Simulation summary

Compound; Space group; Method; Result
CaCo4In6; I-42m; PBEsol+DMFT; electronic specific-heat coefficient γ 59.39 mJ/(mol K²)
V2Co3Si; P6_3/mmc, hexagonal; r²SCAN; "energy above hull (E_hull) 71 meV/atom; atomisation energy per atom 4.99 eV/atom; N(EF) 0.86 per eV per atom; unenhanced Sommerfeld coefficient γ 12.18 mJ/(mol K²); volumetric mass density 7.33 g/cc"
Sc3Cu; Cmcm, orthorhombic; r²SCAN; "energy above hull (E_hull) 49 meV/atom; atomisation energy per atom 4.10 eV/atom; N(EF) 0.86 per eV per atom; unenhanced Sommerfeld coefficient γ 8.16 mJ/(mol K²); volumetric mass density 3.87 g/cc"
Ru3Sn7; Im-3m, cubic; r²SCAN; "constant-volume heat capacity at 50 K 92 J/(mol K); constant-volume heat capacity at 100 K 181 J/(mol K); constant-volume heat capacity at 200 K 228 J/(mol K); constant-volume heat capacity at 298 K 240 J/(mol K); constant-volume heat capacity at 600 K 247 J/(mol K); constant-volume heat capacity at 1000 K 249 J/(mol K)"